{"formula": "orthorhombic AgGa2MgZn", "sg": "No. 63", "xc": "r2SCAN", "reflectance at 450 nm [%]": 76, "reflectance at 550 nm [%]": 78, "reflectance at 633 nm [%]": 78, "reflectance at 650 nm [%]": 78}
{"formula": "orthorhombic AlEr2", "sg": "No. 62", "xc": "r2SCAN", "reflectance at 450 nm [%]": 48, "reflectance at 550 nm [%]": 53, "reflectance at 633 nm [%]": 52, "reflectance at 650 nm [%]": 53}
{"formula": "monoclinic Ir2Pt4Rh3", "sg": "No. 12", "xc": "r2SCAN", "reflectance at 450 nm [%]": 75, "reflectance at 550 nm [%]": 79, "reflectance at 633 nm [%]": 79, "reflectance at 650 nm [%]": 79}
{"formula": "MgPd7As2", "sg": "I4/mmm", "xc": "r2SCAN", "reflectance at 450 nm [%]": 53, "reflectance at 550 nm [%]": 55, "reflectance at 633 nm [%]": 61, "reflectance at 650 nm [%]": 62}
{"formula": "hexagonal C2GaNb4S", "sg": "No. 187", "xc": "r2SCAN", "reflectance at 450 nm [%]": 48, "reflectance at 550 nm [%]": 48, "reflectance at 633 nm [%]": 50, "reflectance at 650 nm [%]": 52}
{"formula": "cubic Co4YZn", "sg": "No. 216", "xc": "r2SCAN", "reflectance at 450 nm [%]": 54, "reflectance at 550 nm [%]": 60, "reflectance at 633 nm [%]": 64, "reflectance at 650 nm [%]": 66}
{"formula": "monoclinic CoGa8Rh2", "sg": "No. 12", "xc": "r2SCAN", "reflectance at 450 nm [%]": 50, "reflectance at 550 nm [%]": 50, "reflectance at 633 nm [%]": 49, "reflectance at 650 nm [%]": 49}
{"formula": "tetragonal Be2Pd3Ti", "sg": "No. 123", "xc": "r2SCAN", "reflectance at 450 nm [%]": 50, "reflectance at 550 nm [%]": 53, "reflectance at 633 nm [%]": 59, "reflectance at 650 nm [%]": 60}
{"formula": "tetragonal BiGe2O8Zr", "sg": "No. 119", "xc": "r2SCAN", "reflectance at 450 nm [%]": 11, "reflectance at 550 nm [%]": 14, "reflectance at 633 nm [%]": 15, "reflectance at 650 nm [%]": 14}
{"formula": "Pd2InTe3", "sg": "P-3m1", "xc": "r²SCAN+rVV10", "reflectance at 450 nm [%]": 59, "reflectance at 550 nm [%]": 65, "reflectance at 633 nm [%]": 66, "reflectance at 650 nm [%]": 66}
{"formula": "monoclinic GaLaNi", "sg": "No. 14", "xc": "r2SCAN", "reflectance at 450 nm [%]": 51, "reflectance at 550 nm [%]": 51, "reflectance at 633 nm [%]": 52, "reflectance at 650 nm [%]": 52}
{"formula": "hexagonal RhSe2Zr6", "sg": "No. 189", "xc": "r2SCAN", "reflectance at 450 nm [%]": 56, "reflectance at 550 nm [%]": 59, "reflectance at 633 nm [%]": 60, "reflectance at 650 nm [%]": 60}
{"formula": "monoclinic PdS12Ti6", "sg": "No. 12", "xc": "r2SCAN", "reflectance at 450 nm [%]": 31, "reflectance at 550 nm [%]": 39, "reflectance at 633 nm [%]": 41, "reflectance at 650 nm [%]": 41}
{"formula": "orthorhombic AlCo2Y2", "sg": "No. 71", "xc": "r2SCAN", "reflectance at 450 nm [%]": 51, "reflectance at 550 nm [%]": 51, "reflectance at 633 nm [%]": 55, "reflectance at 650 nm [%]": 55}
{"formula": "tetragonal BiMgRu", "sg": "No. 129", "xc": "r2SCAN", "reflectance at 450 nm [%]": 37, "reflectance at 550 nm [%]": 37, "reflectance at 633 nm [%]": 42, "reflectance at 650 nm [%]": 44}
{"formula": "cubic Pt2ZnZr", "sg": "No. 225", "xc": "r2SCAN", "reflectance at 450 nm [%]": 34, "reflectance at 550 nm [%]": 31, "reflectance at 633 nm [%]": 55, "reflectance at 650 nm [%]": 60}